Computed values

With r2SCAN, we obtain for TiV2RuO6 (R3) (remark: another spin order may be lower) a total magnetic moment per formula unit of 4.0 μB.
With DD-r²SCANH, we obtain for monoclinic H4 I2 O2 V1 (C2/m, #12) (remark: another spin order may be lower) a total magnetic moment per formula unit of 3.00 μB.
Calculations on triclinic Cr1 O5 P1 (P-1, #2) with r²SCAN+U yield a total magnetic moment per formula unit of 0.00 μB.
Calculations on orthorhombic Ga2 S2 Sc4 Si2 Sr1 Y1 (Pmmn, #59) with PBEsol yield a total magnetic moment per formula unit of 0.00 μB.
Calculations on TiCoNiAl (F-43m) with r2SCAN (remark: doubtful) yield a total magnetic moment per formula unit of 1.98 μB.
Calculations on trigonal Lu2 O2 Se1 (P-3m1, #164) with HSE06 yield a total magnetic moment per formula unit of 0.00 μB.
With r2SCAN, we obtain for trigonal N3 Na1 Ti2 (P-3m1, #164) a total magnetic moment per formula unit of 0.00 μB.
Calculations on tetragonal Nb2 Pb4 Sb4 Ta1 V1 (I4mm, #107) with LAK (remark: another spin order may be lower) yield a total magnetic moment per formula unit of 2.22 μB.
Calculations on tetragonal Be6 Cu7 (I4/mmm, #139) with r2SCAN yield a total magnetic moment per formula unit of 0.00 μB.
With PBEsol, we obtain for triclinic Ca1 Cl1 I5 Rb1 V1 (P1, #1) (remark: another spin order may be lower) a total magnetic moment per formula unit of 2.00 μB.
Calculations on LiWOF4 (P4/n) with r²SCAN+U (remark: the magnetic order is undecided) yield a total magnetic moment per formula unit of 0.00 μB.
With r²SCANh, we obtain for pyrochlore Lu2V2O7 a total magnetic moment per formula unit of 2.00 μB.
Calculations on tetragonal Ba2 O6 Ru1 Ta1 (P4/mmm, #123) with PBE (remark: another spin order may be lower) yield a total magnetic moment per formula unit of 1.02 μB.
With r2SCAN, we obtain for zircon-type LuCrO4 a total magnetic moment per formula unit of 1.00 μB.
Calculations on Ba2TiFeO6 (P4/mmm) with HSE06 yield a total magnetic moment per formula unit of 4.0 μB.
With PBE, we obtain for trigonal Co1 Fe1 Ni1 (P3m1, #156) (remark: another spin order may be lower) a total magnetic moment per formula unit of 4.81 μB.
Calculations on tetragonal Au1 Cu4 Pd1 Sb1 (I4/mmm, #139) with r2SCAN yield a total magnetic moment per formula unit of 0.00 μB.
With r²SCAN+U, we obtain for rhombohedral Cr2 Ga1 O6 V1 (R3, #146) a total magnetic moment per formula unit of 0.00 μB.
With PBE+U, we obtain for monoclinic Al1 Ba2 F9 Mn1 (P21, #4) (remark: another spin order may be lower) a total magnetic moment per formula unit of 5.00 μB.
Calculations on triclinic O16 Ta3 Ti2 V3 (P-1, #2) with r2SCAN (remark: the magnetic order is undecided) yield a total magnetic moment per formula unit of 0.00 μB.
Calculations on rhombohedral Ca1 Hf8 O17 (R3, #146) with r2SCAN yield a total magnetic moment per formula unit of 0.00 μB.
Calculations on rhombohedral O6 Te1 Ti1 Tl2 (R3, #146) with r²SCAN+rVV10 yield a total magnetic moment per formula unit of 0.00 μB.
With PBE+U, we obtain for cubic B6 Co4 O13 (I-43m, #217) a total magnetic moment per formula unit of 0.00 μB.
Calculations on orthorhombic Ag2 S4 Si1 Sr1 (I222, #23) with r2SCAN yield a total magnetic moment per formula unit of 0.00 μB.
Calculations on CdNi2O4 (Fd-3m) with r2SCAN (remark: another spin order may be lower) yield a total magnetic moment per formula unit of 2.00 μB.
With r2SCAN, we obtain for SrPb2SnTe4 (P4/mmm) a total magnetic moment per formula unit of 0.00 μB.
Calculations on tetragonal Al2 S5 Sr2 (P41212, #92) with HSE06 yield a total magnetic moment per formula unit of 0.00 μB.
Calculations on orthorhombic Al2 Re3 Si4 (Fmmm, #69) with r2SCAN yield a total magnetic moment per formula unit of 0.00 μB.
Calculations on HgTaO3 (C2/m) with HSE06 yield a total magnetic moment per formula unit of 0.00 μB.
Calculations on tetragonal Cd4 Hg1 (I4/mmm, #139) with r2SCAN yield a total magnetic moment per formula unit of 0.00 μB.
With r2SCAN, we obtain for orthorhombic Au2 Pt1 Ti1 (Pmmn, #59) a total magnetic moment per formula unit of 0.00 μB.
With r²SCAN+U+rVV10, we obtain for rhombohedral Cl8 Co2 Cs1 Pu1 (R32, #155) a total magnetic moment per formula unit of 1.00 μB.